First-principles data

r²SCAN+U predicts that neptunium plutonium fluoride (Np2PuF11) (Ibam) has a unit-cell volume of 995.1 Å³ and a number of atoms in the cell of 56.
GGA-PBE predicts that Sr4As2O (I4/mmm) has a unit-cell volume of 392.4 Å³ and a number of formula units Z of 2.
optB88-vdW predicts that intermetallic Ru2PtNi (Pmmm) has a unit-cell volume of 54.66 Å³ and a number of formula units Z of 1.
MACE-MPA-0 (machine-learned potential) gives Mo6CoSe8 (R-3) a unit-cell volume (hexagonal axes) of 911.9 Å³ and a number of atoms in the cell of 45.
PET-OMat-S+D3(BJ) (machine-learned potential) predicts that Bi4Sb2Te9 (C2/m) has a unit-cell volume (30 atoms) of 999.7 Å³.
r²SCAN predicts that In32Te15S31Cl2 (Cm) has a unit-cell volume (160 atoms) of 5174 Å³ and a volume per atom of 32.34 Å³.
HSE gives calcium yttrium zirconium oxide (CaY2ZrO6) (R3) a unit-cell volume (hexagonal axes) of 420.7 Å³ and a number of formula units Z of 3.
PET-OMat-S (machine-learned potential) gives gold manganese fluoride (Au2MnF6) (C2/m) a unit-cell volume (18 atoms) of 293.7 Å³.